Calculated properties

Task: estimate the r2SCAN result for EuPtTiTe₅ (P2₁/m).
Answer: computed energy band gap 0.00 eV

Task: estimate the r2SCAN result for Ba₂Ag₅GaAl₄ (Amm2).
Answer: computed energy band gap 0.00 eV

Task: estimate the HSE06 result for MgSc₂Ir (110) (P4/mmm) (4.4 Å film).
Answer: computed energy band gap 0.00 eV

Q: What does HSE06 give for BaB2S4 (Cc)?
A: The computed energy band gap is 3.68 eV.

Q: What does WC give for Sr₃SSe₂ (P-3m1)?
A: The computed energy band gap is 2.15 eV.

Q: What does r2SCAN-L give for Ta₂RuPt (Cmmm) (+0.8% uniaxial strain along [001])?
A: The computed energy band gap is 0.00 eV.

Q: What does HSE06 give for CdTh₅Se₄ (C2/m)?
A: The computed energy band gap is 0.00 eV.

Task: estimate the HSE06 result for SrSn(AsO₄)₂ (C2/m).
Answer: computed energy band gap 4.63 eV

Q: What does r2SCAN give for BaMg₂S₃ (010) (Immm) (10.3 Å film)?
A: The computed energy band gap is 2.47 eV.

Task: estimate the r2SCAN+D3(BJ) result for TiPt₂S₆ (C2/m).
Answer: computed energy band gap 0.72 eV

Task: estimate the TM result for HfCo8 (I4/mmm) (spins alternating (001) planes).
Answer: computed energy band gap 0.00 eV

Q: What does GW (G0W0 from r2SCAN) give for Mg(H₂PO₄)₂·2H₂O (P2₁/c)?
A: The computed energy band gap is 9.57 eV.

Task: estimate the r2SCAN0+SOC result for HfTiSi₂O₈ (I-4m2).
Answer: computed energy band gap 5.42 eV

Task: estimate the evGW0 result for Hf2N2Te (Cmc21).
Answer: computed energy band gap 2.64 eV

Q: What does HSE06 give for MnPaBr₆ (R-3)?
A: The computed energy band gap is 3.16 eV.

Task: estimate the HSE06 result for C₁₅H₁₃N₃O₂S (P-1).
Answer: computed energy band gap 2.34 eV

Task: estimate the r2SCAN+U result for Rb₂AgCeBr₆ (P2₁/c).
Answer: computed energy band gap 2.09 eV

Task: estimate the r2SCAN result for MgAg2 (Cmcm).
Answer: computed energy band gap 0.00 eV

Q: What does HSE06 give for CdCo(AsO4)(OH) (Pnma)?
A: The computed energy band gap is 2.67 eV.

Q: What does HSE06 give for Ba₂TeS (P4/mmm)?
A: The computed energy band gap is 2.50 eV.

Q: What does HISS give for Nb₁₀Pb₇ (P-31m) (-1.6% biaxial strain in the (0001) plane)?
A: The computed energy band gap is 0.00 eV.

Q: What does HSE06 give for skutterudite Ge₃Ir₂S₃?
A: The computed energy band gap is 1.58 eV.

Task: estimate the HSE06 result for SrFe₂PAs (I4mm).
Answer: computed energy band gap 0.00 eV

Q: What does HSE06 give for LiCa2RuO6 (I4/m) (-0.8% uniaxial strain along [110]) (remark: doubtful: the cells may differ in a second way, such as a distortion that only some of them made, so their differences needn't come from the stated change)?
A: The computed energy band gap is 0.60 eV.